DFT results

Y3CuAs2O2 in C2/m
functional: r2SCAN+rVV10
net magnetic moment μ: 0.00 μ_B/atom

FrMn(SeO4)2 in C2/m
functional: r2SCAN+U
net magnetic moment μ: 0.00 μ_B/atom